Calculated properties

We ran r²SCAN on a (001)-oriented surface of Sr4ZnIn3 (space group P4/mmm) (outermost layer half a layer of Zn, subsurface Sr) and found that its outer atoms move out from slab middle (Zn) is -0.14 Å.
We ran r²SCAN on a (021)-oriented surface of Ba2Au3 (space group Cmcm) (outermost layer BaAu, subsurface Au) and found that its outer atoms move out from slab middle (Ba) is -0.36 Å and its outer atoms move out from slab middle (Au) is -0.09 Å.